DFT results

Pd4CuAl (space group No. 12) | r2SCAN | absorption of a small sphere in water (400 to 700 nm) 21 μm²/μm³ | absorption of a small sphere in water (700 to 1350 nm) 5.0 μm²/μm³
Ca2GeO4 (dicalcium germanate) (space group No. 62), missing calcium atom, lattice site 4a (0 0 0), growth environment most favourable for its incorporation | r2SCAN with HSE06 band edges (remark: further charges may be stable) | formation energy with Fermi level at valence band top (charge +2) 2.77 eV | formation energy with Fermi level at valence band top (charge +1) 3.42 eV | formation energy with Fermi level at valence band top (charge 0) 4.55 eV | formation energy with Fermi level at valence band top (charge -1) 5.28 eV | formation energy with Fermi level at valence band top (charge -2) 7.68 eV
K6Co3Br14 (space group P3) | r2SCAN+U+rVV10 | states at the Fermi level 0.51 per eV per atom
mawsonite Cu6Fe2SnS8, at T = 300 K | r2SCAN | median free path (heat carriers) 130 nm | median speed (heat carriers) 2.3 km/s | median lifetime (heat carriers) 40 ps
Sr4AsNTe (space group Cmcm) | r2SCAN + spin-orbit coupling (remark: The undoped crystal's own electrons and holes change the coefficient by 10 μV/K or more up to 10¹⁹ per cm³ at 900 K, and the second set's often at heavier doping and lower temperature too. Those values hang on the gap, and on giving electrons and holes the same relaxation time. r2SCAN usually makes a gap too narrow. HSE06 gives these bands a gap of 1.13 eV) | undoped Seebeck coefficient with scattering by density of states (600 K) -508 μV/K | undoped Seebeck coefficient with scattering by density of states (900 K) -363 μV/K
Sr3Al2TiO9 (space group No. 164) | r2SCAN | shear modulus 92.7 GPa | Young's modulus 236 GPa | Poisson ratio 0.27 | density 4.99 g/cm³ | hydrostatic bulk modulus 173 GPa | universal anisotropy index 0.01
C6H9N7O3 (space group No. 2) | r2SCAN+rVV10 | distance to the next valence band 0.02 eV
ordered Cs0.5K0.5MnCl3 (space group No. 15) | r2SCAN+U+rVV10 | electron density of states mass 0.59 m_e | effective density of conduction states at 300 K 1.1e+19 per cm³ | distance to the next conduction band of its spin 0.20 eV | hole mass 18 m_e | hole density of states mass 12 m_e | effective density of valence states at 300 K 1.1e+21 per cm³
CaPd5In7 (space group No. 44) | r2SCAN | electrons per atom (filled shells, Pd 4d) 9.4 | band centre from the Fermi level (filled shells, Pd 4d) -3.05 eV | electrons per atom (filled shells, In 5s) 1.1 | band centre from the Fermi level (filled shells, In 5s) -5.72 eV | electrons per atom (filled shells, In 5p) 2.1 | band centre from the Fermi level (filled shells, In 5p) -3.28 eV
SnHg3S4 (space group I-42m), Cu substituting for Sn, 1 in 4 | r2SCAN+SOC | substitution energy -0.7 eV
Zr6PdZn (space group No. 200) | r2SCAN | net magnetic moment 0.1 μB per atom
ScAg2Au (space group No. 119) | r2SCAN | interband ε2 (3 eV) 9.5 | interband ε2 (5 eV) 7.8
α-Pt2Si(112) on an orthorhombic Ca2SnO4(101) substrate | r2SCAN+rVV10 (remark: this method failed a lab check: work of separation) | work of separation 1.38 J/m²
Zr2Pd4GaAl (space group P-3m1) | r2SCAN | absorption of a small sphere in water (400 to 700 nm) 11 μm²/μm³ | absorption of a small sphere in water (700 to 1350 nm) 9.5 μm²/μm³
Mg2Cu3Ge (space group P63/mmc) | r2SCAN | resistivity times mean free path along worst axis 21.6 ×10⁻¹⁶ Ω m²
double perovskite Sr2YSbO6 | r2SCAN | volume 14 Å³ per atom